First-principles data

## Sn2Si (P3m1)
PET-OMat-S (machine-learned potential) results
unit cell volume (6 atoms): 184.8 Å³

## La6N5 (R-3m)
r²SCAN+rVV10 results
unit cell volume (hexagonal axes, 33 atoms): 674.9 Å³